Calculated properties

zinc silicate (No. 62); r2SCAN shifted to the HSE06 gap; refractive index at 589 nm (along a): 1.78; refractive index at 589 nm (along b): 1.80; refractive index at 589 nm (along c): 1.81 [lab value: Zn2SiO4 (willemite, R-3): refractive index 1.691 (single crystal, at 589 nm, in the basal plane, approximate), refractive index 1.719 (single crystal, at 589 nm, along c, approximate)]
Na2Cr2TiS6 (C2/m); r2SCAN shifted to the HSE06 gap; refractive index at 589 nm (perpendicular to the ab plane): 2.66; refractive index at 589 nm (along b): 4.23; refractive index at 589 nm (along a): 4.84
Cu2O5Se (No. 15); r2SCAN shifted to the HSE06 gap; refractive index at 589 nm (at 10° from a): 2.14; refractive index at 589 nm (at 28° from c): 2.21; refractive index at 589 nm (along b): 2.22
AgMgInSe3 (Cm); r2SCAN+rVV10 shifted to the HSE06 gap; refractive index at 589 nm (along b): 2.62; refractive index at 589 nm (at 3° from a): 2.72; refractive index at 589 nm (nearly perpendicular to the ab plane): 2.79
Rb2Hg2PdBr8 (C2/m); r2SCAN+rVV10 shifted to the HSE06 gap; refractive index at 589 nm (at 16° from c): 1.93; refractive index at 589 nm (along b): 2.02; refractive index at 589 nm (at 35° from a): 2.27
NpPm3K3S8 (No. 166); r2SCAN+rVV10 shifted to the HSE06 gap; refractive index at 589 nm (across c): 2.17; refractive index at 589 nm (along c): 2.01
UThNa2N4 (No. 10); r2SCAN shifted to the HSE06 gap+SOC; refractive index at 589 nm (nearly perpendicular to the bc plane): 2.31; refractive index at 589 nm (along b): 2.92; refractive index at 589 nm (at 4° from c): 2.95
NaCu2O2 (Pnma); r2SCAN shifted to the HSE06 gap; refractive index at 589 nm (along a): 2.39; refractive index at 589 nm (along b): 2.66; refractive index at 589 nm (along c): 2.09
PuCu2Ag3O6 (No. 12); r2SCAN shifted to the HSE06 gap; refractive index at 589 nm (at 41° from a): 2.45; refractive index at 589 nm (at 26° from c): 2.74; refractive index at 589 nm (along b): 2.98
ZnInPS (R3m); r2SCAN shifted to the HSE06 gap; refractive index at 589 nm (across c): 2.86; refractive index at 589 nm (along c): 2.91
SrGe2O5 (No. 2); r2SCAN shifted to the HSE06 gap; refractive index at 589 nm (at 46° from a): 1.84; refractive index at 589 nm (at 50° from c): 1.87; refractive index at 589 nm (at 46° from b): 1.88
NpScLi2O6 (No. 146); r2SCAN shifted to the HSE06 gap; refractive index at 589 nm (across c): 2.27; refractive index at 589 nm (along c): 2.28
PaPbRbO5 (No. 15); r2SCAN shifted to the HSE06 gap; refractive index at 589 nm (at 26° from c): 2.00; refractive index at 589 nm (at 49° from a): 2.05; refractive index at 589 nm (along b): 2.05
AgCaAs (No. 62); r2SCAN shifted to the HSE06 gap; refractive index at 589 nm (along a): 4.24; refractive index at 589 nm (along b): 3.76; refractive index at 589 nm (along c): 4.90
GaLiNa2P2 (No. 72); r2SCAN shifted to the HSE06 gap; refractive index at 589 nm (along a): 2.89; refractive index at 589 nm (along b): 2.84; refractive index at 589 nm (along c): 3.09
TlFeF6 (P-31c); r2SCAN+U shifted to the HSE06 gap; refractive index at 589 nm (across c): 1.64; refractive index at 589 nm (along c): 1.67
Ac2TmCs3Se6 (No. 12); r2SCAN+rVV10 shifted to the HSE06 gap; refractive index at 589 nm (perpendicular to the ab plane): 2.26; refractive index at 589 nm (along b): 2.35; refractive index at 589 nm (along a): 2.35
CoY4Se3 (No. 13); r2SCAN shifted to the HSE06 gap; refractive index at 589 nm (at 9° from c): 2.62; refractive index at 589 nm (along b): 3.10; refractive index at 589 nm (nearly perpendicular to the bc plane): 3.46
HfZnK2O4 (No. 82); r2SCAN shifted to the HSE06 gap; refractive index at 589 nm (across c): 1.76; refractive index at 589 nm (along c): 1.73
MgMnI4 (C2/m); r2SCAN+U+rVV10 shifted to the HSE06 gap; refractive index at 589 nm (perpendicular to the bc plane): 2.15; refractive index at 589 nm (along c): 2.20; refractive index at 589 nm (along b): 2.20
ordered AuBr0.75Cl0.25 (No. 35); r2SCAN+rVV10 shifted to the HSE06 gap; refractive index at 589 nm (along a): 2.61; refractive index at 589 nm (along b): 2.61; refractive index at 589 nm (along c): 2.44
BaCrThN4 (P21/m); r2SCAN shifted to the HSE06 gap; refractive index at 589 nm (nearly perpendicular to the ab plane): 2.57; refractive index at 589 nm (along b): 2.63; refractive index at 589 nm (at 6° from a): 2.82
C10H10Br2N2O3 (P-1); r2SCAN+rVV10 shifted to the HSE06 gap; refractive index at 589 nm (at 60° from b): 1.58; refractive index at 589 nm (at 22° from c): 1.84; refractive index at 589 nm (at 26° from a): 1.93
C24H20O10S2 (P-1); r2SCAN+rVV10 shifted to the HSE06 gap; refractive index at 589 nm (at 47° from b): 1.64; refractive index at 589 nm (at 39° from a): 2.06; refractive index at 589 nm (at 51° from a): 2.19